First-principles data

- potassium lead neptunium chloride KPb2NpCl8 (P2/m, no. 10): r2SCAN+rVV10 m_e* along b 5.0 m_0, effective electron mass at 23° to the [101] direction 13 m_0, effective electron mass at 19° to the [10−1] direction 20 m_0
- BaLa4Cu4FeO13 (P4/m, no. 83): r2SCAN+U (remark: without LO-TO splitting) top zone-centre optical mode 666 cm-1
- copper tungsten oxide Cu2WO4 (P-1, no. 2), F_{O}, 2i site at (0.49, 0.45, 0.66): r2SCAN with HSE06 band edges zero-phonon line (ZPL) for hole capture at q = 0 1.40 eV, d_FC (hole capture, initial charge state 0) 0.40 eV, mean phonon energy of the q → q + 1 hole-capture transition with q = 0 60 meV, free-to-bound emission peak (radiative hole capture, initial q = 0) 1.01 eV, emission FWHM at 300 K for hole capture in charge state 0 0.40 eV
- In2Ga2PAs3 (P3m1): r2SCAN lowest ω_opt(Γ) (< 0 if imaginary) 40.31 cm-1, orientation-averaged phonon thermal conductivity at 300 K 17.60 W/(m·K), lattice contribution to the thermal conductivity normal to the c axis at 300 K 18.79 W/(m·K), phonon thermal conductivity along the c-axis at 300 K 15.23 W/(m·K), average lattice thermal conductivity of the isotopically pure crystal at 300 K 17.73 W/(m·K)
- FrNa2PS4 (I-42m, no. 121): r2SCAN+rVV10 formation energy -1.07 eV atom⁻¹
- intermetallic TaCo5Al4 (P4/mmm, no. 123): PBEsol formation energy -0.55 eV atom⁻¹
- MgZn3S4 (P-43m), Zn on S's site: r2SCAN with HSE06 band edges (remark: further charges may be stable) emission FWHM at 300 K for hole capture in charge state +1 0.46 eV
- ordered Sc0.6Al0.4N (Immm, no. 71): r2SCAN (remark: doubtful) electron band mass 0.39 m_0